First-principles data

We ran DFT-r2SCAN on La8BiSe7 (No. 225) and found that its avg. imaginary dielectric constant from band-to-band transitions (800–2500 nm) is 12.6, its ⟨σ_abs⟩/V over the 700–1350 nm band for a small sphere in H₂O is 24.0 μm² per μm³ and its ⟨σ_abs⟩/V over the 400–700 nm band for a small sphere in H₂O is 20.7 μm² per μm³.
When Sr2Zn2Al (No. 71) is calculated with DFT-r2SCAN, the avg. imaginary dielectric constant from band-to-band transitions (800–2500 nm) is 28.1, the ⟨σ_abs⟩/V over the 700–1350 nm band for a small sphere in H₂O is 5.2 μm² per μm³ and the ⟨σ_abs⟩/V over the 400–700 nm band for a small sphere in H₂O is 22.4 μm² per μm³.
When Hf2SnN MAX phase (P63/mmc) is calculated with DFT-r2SCAN, the avg. imaginary dielectric constant from band-to-band transitions (800–2500 nm) is 32.3, the ⟨σ_abs⟩/V over the 700–1350 nm band for a small sphere in H₂O is 5.3 μm² per μm³ and the ⟨σ_abs⟩/V over the 400–700 nm band for a small sphere in H₂O is 13.9 μm² per μm³.
When Y5Ge6 (No. 65) is calculated with DFT-r2SCAN, the avg. imaginary dielectric constant from band-to-band transitions (800–2500 nm) is 28.8, the ⟨σ_abs⟩/V over the 700–1350 nm band for a small sphere in H₂O is 5.8 μm² per μm³ and the ⟨σ_abs⟩/V over the 400–700 nm band for a small sphere in H₂O is 13.7 μm² per μm³.
When Hf3Al4C6 (No. 166) is calculated with DFT-r2SCAN, the avg. imaginary dielectric constant from band-to-band transitions (800–2500 nm) is 10.1, the ⟨σ_abs⟩/V over the 700–1350 nm band for a small sphere in H₂O is 6.7 μm² per μm³ and the ⟨σ_abs⟩/V over the 400–700 nm band for a small sphere in H₂O is 14.1 μm² per μm³.